Calculated properties

crystal, theory, remark, calculated optical band gap Eg from the Tauc plot [eV], refractive index at 633 nm
"non-crystalline Si-B-Ca-O-N (cation ratio Si:B:Ca = 66:18:16, N/(N+O) = 0.57)", r²SCAN with HSE06's shift, a learned potential made the glass, 4.885, 1.818